Simulation summary

Calculations on CoThSi3 (#107) with DFT-r2SCAN (remark: metallic, and in good metals electrons carry most of the heat) yield a bulk over shear modulus of 1.77, a longitudinal sound speed of 5.66 km/s, a transverse sound speed of 3.21 km/s, a mean sound speed of 3.57 km/s, a Debye temperature of 419 K and a minimum lattice thermal conductivity of 1.0 W/(m K).

Calculations on Mn5S8 (#12) with DFT-r2SCAN (remark: metallic, and in good metals electrons carry most of the heat) yield a bulk over shear modulus of 1.51, a longitudinal sound speed of 4.59 km/s, a transverse sound speed of 2.72 km/s, a mean sound speed of 3.01 km/s, a Debye temperature of 340 K and a minimum lattice thermal conductivity of 0.80 W/(m K).

Calculations on SnPd12Mg3 (#123) with DFT-r2SCAN (remark: metallic, and in good metals electrons carry most of the heat) yield a bulk over shear modulus of 3.40, a longitudinal sound speed of 4.57 km/s, a transverse sound speed of 2.10 km/s, a mean sound speed of 2.37 km/s, a Debye temperature of 284 K and a minimum lattice thermal conductivity of 0.79 W/(m K).

Calculations on Ca3Si3O10H2 (#2) with DFT-r2SCAN yield a bulk over shear modulus of 1.76, a longitudinal sound speed of 7.04 km/s, a transverse sound speed of 4.00 km/s, a mean sound speed of 4.45 km/s, a Debye temperature of 585 K and a minimum lattice thermal conductivity of 1.6 W/(m K).

With DFT-r2SCAN, we obtain for Sc3O3N (#11) a bulk over shear modulus of 1.78, a longitudinal sound speed of 8.98 km/s, a transverse sound speed of 5.09 km/s, a mean sound speed of 5.66 km/s, a Debye temperature of 747 K and a minimum lattice thermal conductivity of 2.1 W/(m K).

Calculations on Mn3CAs (#63) with DFT-r2SCAN (remark: metallic, and in good metals electrons carry most of the heat) yield a bulk over shear modulus of 1.49, a longitudinal sound speed of 5.16 km/s, a transverse sound speed of 3.07 km/s, a mean sound speed of 3.40 km/s, a Debye temperature of 438 K and a minimum lattice thermal conductivity of 1.2 W/(m K).

Calculations on LaH6P3O6 (#2) with DFT-r2SCAN yield a bulk over shear modulus of 2.15, a longitudinal sound speed of 4.17 km/s, a transverse sound speed of 2.24 km/s, a mean sound speed of 2.50 km/s, a Debye temperature of 323 K and a minimum lattice thermal conductivity of 0.91 W/(m K).

With DFT-r2SCAN, we obtain for VP3 (#44) (remark: metallic, and in good metals electrons carry most of the heat) a bulk over shear modulus of 1.18, a longitudinal sound speed of 8.13 km/s, a transverse sound speed of 5.13 km/s, a mean sound speed of 5.64 km/s, a Debye temperature of 694 K and a minimum lattice thermal conductivity of 1.7 W/(m K).